Computed values

tetragonal Li₂O (space group P4/nmm, No. 129) was studied in r2SCAN, where its cell volume equals 95.64 Å³ and its number of atoms in the cell equals 12.
tetragonal NbRb₂SeBrCl₄ (space group I4mm, No. 107) was studied in PBEsol, where its cell volume V (18 atoms) equals 524.0 Å³.
Within rigid-ion Morse (force field), Ba2SiO4 (space group I4/mmm) is found to have a unit cell volume (14 atoms) of 199.4 Å³.
Within PBEsol, MgZnSe2 (space group P3m1) is found to have a unit-cell volume of 291.2 Å³, a number of formula units Z of 3 and a volume per atom of 24.27 Å³.
orthorhombic ordered Sn₀.₄Ge₀.₆Se₀.₂Te₀.₈ (space group Imm2, No. 44) was studied in PET-OMat-S (machine-learned potential), where its volume of the conventional unit cell equals 589.0 Å³ and its number of atoms in the cell equals 20.
trigonal Bi₂Mg₂Ba (space group P3̄m1, No. 164) was studied in TPSS, where its unit cell volume equals 172.1 Å³, its number of atoms in the cell equals 5 and its volume per atom equals 34.42 Å³.
Within r2SCAN, cubic Na₂O (space group Fm3̄m, No. 225) is found to have a unit-cell volume (12 atoms) of 165.5 Å³ and a volume per atom of 13.79 Å³.
Ti5VC6 (space group C2/m) was studied in SevenNet-0 (machine-learned potential), where its cell volume equals 239.2 Å³ and its number of formula units Z equals 2.
hexagonal CrMoTaC (space group P6₃mc, No. 186) was studied in r2SCAN, where its volume of the unit cell equals 112.4 Å³ and its number of atoms in the cell equals 8.
Within HSEsol, monoclinic HgAg₂GeTe₃S (space group Cm, No. 8) is found to have a cell volume V of 457.0 Å³ and a number of atoms in the cell of 16.
cubic In₂O (space group Fd3̄m, No. 227) was studied in PET-OMAD-S (machine-learned potential), where its unit cell volume equals 1268 Å³, its number of formula units Z equals 8 and its volume per atom equals 52.83 Å³.
hexagonal NiCoRu₂ (space group P6̄m2, No. 187) was studied in PBEsol, where its cell volume V equals 47.77 Å³ and its number of formula units Z equals 1.
Within PET-MAD-S 1.6 (machine-learned potential), monoclinic Ba₄AsSbBr₂ (space group P2/m, No. 10) is found to have a unit cell volume of 326.1 Å³ and a number of formula units Z of 1.
trigonal Sn₂ZrO₆ (space group P3̄1m, No. 162) was studied in PBEsol, where its cell volume V equals 110.1 Å³, its number of atoms in the cell equals 9 and its volume per atom equals 12.24 Å³.
rhombohedral Al₆Cu₈Li₁₅ (space group R3̄m, No. 166) was studied in r2SCAN, where its volume of the unit cell (hexagonal axes, 87 atoms) equals 1184 Å³ and its volume per atom equals 13.61 Å³.
orthorhombic Sn₂In₆Pd (space group Amm2, No. 38) was studied in r2SCAN, where its volume of the unit cell (Z = 2) equals 448.4 Å³.